PBEsol predicts that cubic Hf₂RuRh (Fm-3m) has a cell volume (16 atoms) of 265.4 Å³.

PBEsol predicts that cubic BaSrZrSnO₆ (F-43m) has a cell volume of 559.0 Å³, a number of atoms in the cell of 40 and a volume per atom of 13.97 Å³.

r2SCAN+rVV10 gives orthorhombic Ba₂SrIr (Immm) a cell volume (Z = 2) of 362.0 Å³ and a volume per atom of 45.25 Å³.

PET-OMat (a learned potential that was trained on PBE), at its own relaxed structure and not DFT's predicts that CaC2-type LuC₂ has a cell volume (6 atoms) of 76.62 Å³.

PBEsol predicts that monoclinic La₄Ni₃PtZn₂ (Cm) has a cell volume of 404.8 Å³ and a number of atoms in the cell of 20.

PBE+D3(BJ) predicts that orthorhombic Cs₂Pb₂Br₃Cl₃ (Fmmm) has a cell volume of 1561 Å³, a number of atoms in the cell of 40 and a volume per atom of 39.03 Å³.

r2SCAN+rVV10 gives orthorhombic CuPdSbS₃ (P2₁2₁2₁) a cell volume of 470.4 Å³ and a number of atoms in the cell of 24.

PBE predicts that orthorhombic ordered Ta₀.₅Nb₀.₅P (Pmm2) has a cell volume of 64.10 Å³ and a number of atoms in the cell of 4.

rSCAN gives BaZnAsH (P3m1) a cell volume (Z = 1) of 82.85 Å³.

PBEsol predicts that spinel HgCr₂O₄ has a cell volume of 644.0 Å³ and a number of formula units Z of 8.

r2SCAN predicts that orthorhombic SrPb(CN₂)₂ (Pmc2₁) has a cell volume (16 atoms) of 271.4 Å³ and a volume per atom of 16.96 Å³.

PBEsol gives anatase-type SnO₂ a cell volume of 164.9 Å³ and a number of atoms in the cell of 12.